DFT results

formula	space group	functional	result
FeNi12Si3	#123	r2SCAN	elastic constant (C11) 340 GPa; elastic constant (C12) 170 GPa; elastic constant (C13) 182 GPa; elastic constant (C33) 334 GPa; elastic constant (C44) 147 GPa; elastic constant (C66) 144 GPa
AgInY6	#139	r2SCAN	elastic constant (C11) 91.7 GPa; elastic constant (C12) 21.0 GPa; elastic constant (C13) 41.0 GPa; elastic constant (C33) 66.7 GPa; elastic constant (C44) 43.6 GPa; elastic constant (C66) 27.3 GPa
Al3Ca3Ge2Zn	#189	r2SCAN	elastic constant (C11) 110 GPa; elastic constant (C12) 39.0 GPa; elastic constant (C13) 32.3 GPa; elastic constant (C33) 127 GPa; elastic constant (C44) 57.6 GPa
As2Ru2Sr	#139	r2SCAN	elastic constant (C11) 194 GPa; elastic constant (C12) 79.4 GPa; elastic constant (C13) 57.9 GPa; elastic constant (C33) 77.0 GPa; elastic constant (C44) 29.8 GPa; elastic constant (C66) 91.6 GPa
As2La3Sb	#71	r2SCAN+rVV10	elastic constant (C11) 117 GPa; elastic constant (C12) 21.1 GPa; elastic constant (C13) 60.2 GPa; elastic constant (C22) 154 GPa; elastic constant (C23) 20.6 GPa; elastic constant (C33) 119 GPa
BiZnO3	P-1	r2SCAN	elastic constant (C24) 4.1 GPa; elastic constant (C25) 11.9 GPa; elastic constant (C26) 5.9 GPa; elastic constant (C34) -3.6 GPa; elastic constant (C35) 12.2 GPa; elastic constant (C36) 15.1 GPa
Na2Al2Si3O10·2H2O	#43	r2SCAN	elastic constant (C44) 28.4 GPa; elastic constant (C55) 27.6 GPa; elastic constant (C66) 53.0 GPa
Al7Ca2Cu2Y	#166	r2SCAN	elastic constant (C11) 145 GPa; elastic constant (C12) 39.9 GPa; elastic constant (C13) 44.2 GPa; elastic constant (C33) 160 GPa; elastic constant (C44) 62.4 GPa; elastic constant (C14) -3.2 GPa
RhZn4	I4/m	r2SCAN	elastic constant (C11) 185 GPa; elastic constant (C12) 93.6 GPa; elastic constant (C13) 120 GPa; elastic constant (C33) 162 GPa; elastic constant (C44) 83.4 GPa; elastic constant (C66) 32.6 GPa
Cd2O6SbSc	#146	r2SCAN	elastic constant (C15) -4.0 GPa
Al2CaS4	#62	r2SCAN	elastic constant (C11) 90.3 GPa; elastic constant (C12) 41.9 GPa; elastic constant (C13) 41.8 GPa; elastic constant (C22) 93.5 GPa; elastic constant (C23) 34.4 GPa; elastic constant (C33) 144 GPa
Mo3Ta2V2	#12	r2SCAN	elastic constant (C46) -12.3 GPa